First-principles data

formula, symmetry, functional, zz component of the Ba electric-field-gradient tensor in its principal axis system [×10²¹ V/m²], EFG asymmetry (Ba), magnitude of C_Q(Ba) [MHz], maximum barium nuclear quadrupole resonance (NQR) frequency [MHz], zz component of the Sr electric-field-gradient tensor in its principal axis system [×10²¹ V/m²], EFG asymmetry (Sr)
NiCa₂SrBa, P4/mmm, r2SCAN, -4.62, 0.00, 26.4, 13.2, -1.22, 0.00